DFT results

[HSE06 with independent particles] AuSr2Sb (Fm-3m): electronic contribution to the relative permittivity from HSE06 bands at the independent-particle level = 18.79, α_HSE06(193 nm) = 102.86 per μm